InAu₂O₄ [I4₁/a, tetragonal] by SevenNet-0 (machine-learned potential) -> lowest ω_opt(Γ) (< 0 if imaginary) 78.49 1/cm
CoMnCaGe₂ [I-4m2, tetragonal] by r²SCAN -> log-log slope of magnetic moment versus volume 1.47, modulus of hydrostatic compression 74.2 GPa
In6Se7 [P21/m], Cl on Se's site, site 2e at 0.83 0.25 0.97 by r2SCAN+rVV10 with HSE06 band edges (remark: further charges may be stable) -> (+1/0) level relative to the valence band maximum 0.30 eV, (+1/0) level's depth below the conduction band minimum 0.00 eV
Ni₅GeB₂ [I4/mcm, tetragonal] by r²SCAN -> average QTAIM charge of Ni 0.10 e, average QTAIM charge of Ge 0.00 e, average QTAIM charge of B -0.24 e
Bi₂ErO₄Cl [P4/mmm, tetragonal], H at an interstitial site (Hᵢ), in the growth that favours it most by r2SCAN with HSE06 band edges -> E_f(q = +1, EF = E_VBM) -0.97 eV, E_f(q = 0, EF = E_VBM) 1.47 eV, E_f(q = -1, EF = E_VBM) 4.67 eV
Be₃HgS₃Se [R3m, rhombohedral] by GGA-PBEsol -> lowest ω_opt(Γ) (< 0 if imaginary) 35.99 1/cm
In₃Se₄ [R-3m, rhombohedral] by r2SCAN+rVV10 -> spectral bandwidth of optical hyperbolicity 0.81 eV, chroma 8, CIE 1976 lightness (L*) 60, CIELAB red–green component -3, CIELAB b* -8, smallest principal value of ħω_p 1.20 eV
Li6TePo2 [Immm] by GGA-PBEsol -> one-third of the trace of the high-frequency dielectric tensor 5.640, static refractive index n(0) averaged over directions 2.375
ZrNi4As2 [P42/mnm] by r²SCAN -> ρλ along the worst axis 17.0 ×10⁻¹⁶ Ω m², transport spin polarisation 14 %
In0.375Al0.4375Ga0.1875As/In0.125Ga0.875As0.8125Sb0.1875 on InP(001) by HSE06 + SOC -> conduction band lineup (In₀.₁₂₅Ga₀.₈₇₅As₀.₈₁₂₅Sb₀.₁₈₇₅ measured from In₀.₃₇₅Al₀.₄₃₇₅Ga₀.₁₈₇₅As) -0.258 eV, valence band lineup (In₀.₃₇₅Al₀.₄₃₇₅Ga₀.₁₈₇₅As measured from In₀.₁₂₅Ga₀.₈₇₅As₀.₈₁₂₅Sb₀.₁₈₇₅) -0.433 eV, computed Eg(In₀.₃₇₅Al₀.₄₃₇₅Ga₀.₁₈₇₅As) 1.276 eV, computed Eg(In₀.₁₂₅Ga₀.₈₇₅As₀.₈₁₂₅Sb₀.₁₈₇₅) 0.585 eV
V₆Ti₂C₄AsP₃ [Cm, monoclinic] by SevenNet-0 (machine-learned potential) -> average volume per atom 11.8 A^3/atom
MgCu₂ (100) deposited on Ti₅Si₄ (001) by r2SCAN+rVV10 -> work of separation (WoS) 3.48 J m⁻², shortest distance across the interface 2.29 Å, contact potential difference Φ(MgCu₂) − Φ(Ti₅Si₄) 0.744 eV
Co3Pd3Ni [R3m], (11-20) surface, 5.2 Å film by r²SCAN -> work function φ 4.51 eV
AuTaTi₂C [P4/mmm, tetragonal] by r²SCAN -> plasma frequency 2.90 eV, Fermi-surface rms average of vF 2.41 ×10⁵ m/s, figure of merit ρ0λ 16.6 ×10⁻¹⁶ Ω m², ħω_p,min 2.62 eV, largest principal plasma frequency 3.39 eV, best-axis ρλ 12.9 ×10⁻¹⁶ Ω m²
WZn₃O₆ [R3, rhombohedral] by r²SCAN -> computed bandgap 2.95 eV
Sn₄Rh₃NiCa₂ [P-4m2, tetragonal] by r²SCAN -> average QTAIM charge of Ca 1.45 e, average QTAIM charge of Ni -0.40 e, average QTAIM charge of Rh -1.09 e, average QTAIM charge of Sn 0.19 e